crystal & space group & theory & volume of the conventional unit cell [Å³] & number of atoms in the cell & volume per atom [Å³] \\
\hline
C$_4$H$_8$O$_2$N$_4$ & P$\bar{1}$ & HSE06+D3 & 151.2 & 18 & 8.400 \\